Calculated properties

Q: What does DFT (r2SCAN) give for In₂La₃Y [Pmc2₁]?
A: The volume of the unit cell is 382.0 Å³, the number of formula units Z is 2 and the volume per atom is 31.83 Å³.

Q: What does SevenNet-0 (machine-learned potential) give for Be2Zn3SSe4 [R3m]?
A: The volume of the unit cell (hexagonal axes, 30 atoms) is 615.5 Å³.

Q: What does DFT (r2SCAN) give for Ga₁₀Lu₅O₂₄Sc [C2]?
A: The volume of the unit cell (160 atoms) is 1806 Å³ and the volume per atom is 11.29 Å³.

Q: What does r²SCAN+rVV10 give for KSe₄TmZr [P2₁/c]?
A: The volume of the unit cell (56 atoms) is 1474 Å³.

Q: What does DFT-PBEsol give for Al₂BN₃ [I-4m2]?
A: The volume of the unit cell is 106.2 Å³ and the number of atoms in the cell is 12.

Task: estimate the DFT-PBE result for beta-NNb₂.
Answer: volume of the unit cell 122.6 Å³ and number of formula units Z 3

Q: What does DFT-PBEsol give for Mo2Ru3 [P-3m1]?
A: The volume of the unit cell (Z = 2) is 142.2 Å³.

Task: estimate the r²SCAN+rVV10 result for Br₈In₃Rb₂ [C2/m].
Answer: volume of the unit cell (Z = 2) 871.8 Å³ and volume per atom 33.53 Å³

Q: What does r²SCAN+rVV10 give for ordered In₀.₂₅Ga₀.₇₅Sb [P-43m]?
A: The volume of the unit cell (8 atoms) is 239.7 Å³ and the volume per atom is 29.96 Å³.

Task: estimate the DFT (r2SCAN) result for AlGe₃La₂Zn₄ [P-4m2].
Answer: volume of the unit cell (Z = 1) 196.9 Å³ and volume per atom 19.69 Å³

Task: estimate the DFT (r2SCAN) result for CoEuMoP₂ [I-4m2] (remark: doubtful: it relaxed to a cell whose proportions differ from the given one's by over 8%).
Answer: volume of the unit cell (Z = 2) 174.1 Å³ and volume per atom 17.41 Å³

Q: What does DFT-PBE give for Sb2O5 [C2/c]?
A: The volume of the unit cell is 338.8 Å³ and the number of atoms in the cell is 28.

Q: What does DFT (r2SCAN) give for Zr10Ge6C [P-31m]?
A: The volume of the unit cell is 317.4 Å³, the number of atoms in the cell is 17 and the volume per atom is 18.67 Å³.

Q: What does DFT (LDA) give for O₄PSc [Cmmm]?
A: The volume of the unit cell is 111.6 Å³ and the number of formula units Z is 2.

Q: What does r²SCAN+U+rVV10 give for Cl₆CoCuTl₂ [I4/m]?
A: The volume of the unit cell is 460.8 Å³ and the number of formula units Z is 2.

Task: estimate the DFT (r2SCAN) result for LaNbSi3 [P63/mmc].
Answer: volume of the unit cell (10 atoms) 195.6 Å³

Q: What does r²SCAN+rVV10 give for Ca6Si2N [Fm-3m]?
A: The volume of the unit cell is 873.7 Å³, the number of formula units Z is 4 and the volume per atom is 24.27 Å³.

Q: What does DFT-PBEsol give for GaInSe₆Zn₃ [R3]?
A: The volume of the unit cell (hexagonal axes) is 797.3 Å³ and the number of atoms in the cell is 33.

Task: estimate the DFT-PBEsol result for InGaSb2 [Pmc21].
Answer: volume of the unit cell 251.9 Å³, number of atoms in the cell 8 and volume per atom 31.49 Å³

Task: estimate the DFT (r2SCAN) result for Ca₂GeP₄Pt [P2/c].
Answer: volume of the unit cell (32 atoms) 664.6 Å³

Task: estimate the DFT (r2SCAN) result for L21 AlMnPd₂.
Answer: volume of the unit cell (Z = 4) 232.6 Å³ and volume per atom 14.54 Å³

Task: estimate the DFT-PBEsol result for TiTaCo8Cu2 [R3m].
Answer: volume of the unit cell (hexagonal axes) 412.9 Å³ and number of formula units Z 3

Task: estimate the MACE-MPA-0 (machine-learned potential) result for O₇TeTi₄ [Pmm2].
Answer: volume of the unit cell (12 atoms) 169.2 Å³

Q: What does DFT (r2SCAN) give for AlCNb₂ [R-3m]?
A: The volume of the unit cell (hexagonal axes) is 177.8 Å³, the number of atoms in the cell is 12 and the volume per atom is 14.82 Å³.

Task: estimate the DFT-PBEsol result for Fe₅Pt₂Rh [P3m1].
Answer: volume of the unit cell (Z = 1) 103.5 Å³

Q: What does DFT (r2SCAN) give for BeZnGe2N4 [I-4]?
A: The volume of the unit cell is 163.8 Å³ and the number of atoms in the cell is 16.

Q: What does optB88-vdW give for Ga5AlP4Sb2 [P3m1]?
A: The volume of the unit cell (Z = 1) is 289.8 Å³ and the volume per atom is 24.15 Å³.

Q: What does SOGGA give for ordered Mg₀.₂₅Hg₀.₇₅Se₀.₂₅Te₀.₇₅ [R3m]?
A: The volume of the unit cell (hexagonal axes, 24 atoms) is 779.3 Å³ and the volume per atom is 32.47 Å³.

Q: What does DFT (r2SCAN) give for Nb6Co16Ge7 [Fm-3m]?
A: The volume of the unit cell (116 atoms) is 1467 Å³.

Q: What does LAK give for ordered Ge₀.₅Sn₀.₅Te [P4/mmm]?
A: The volume of the unit cell (4 atoms) is 126.8 Å³.

Task: estimate the hybrid DFT (HSE06) result for CoNbNi [Cmcm].
Answer: volume of the unit cell (Z = 4) 151.7 Å³

Q: What does optB88-vdW give for CuP₂Y [I-4m2]?
A: The volume of the unit cell (Z = 2) is 144.7 Å³.